Compound	Symmetry	Theory	Result
α-CdP2	-	r2SCAN	volume of the unit cell (12 atoms) 280.7 Å³
MoSTe	R3m, no. 160	SevenNet-l3i5+D3(BJ) (machine-learned potential)	conventional cell volume (hexagonal axes) 182.4 Å³; number of formula units Z 3